compound, symmetry, system, functional, result
monoclinic NiCoScF7, "P21/c, no. 14", -, r2SCAN+U, largest atomic moment 2.61 μB; magnetisation 0.00 T; lead of parallel spins over the best other order -13 meV per magnetic atom
triclinic CrTi2O5, "P-1, no. 2", -, r2SCAN+U shifted to the HSE06 gap, computed onset above band gap 0.11 eV; onset of direct absorption at 10 per μm 2.07 eV; direct absorption at 589 nm 9.1 per μm; efficiency of an ideal solar cell 0.5 μm thick by direct absorption 27.2 %
hexagonal ZrMnSn, "P63/mmc, no. 194", -, r2SCAN meta-GGA, mean Bader basin volume (Zr) 16.7 Å³; mean Bader basin volume (Mn) 15.9 Å³; mean Bader basin volume (Sn) 26.2 Å³
tetragonal CaSn2Sb, "P4/mmm, no. 123", (001) in-plane biaxial strain of -1.5%, PET-OMat-S (machine-learned potential), lowest optical phonon at the zone centre (negative if imaginary) 42.25 cm⁻¹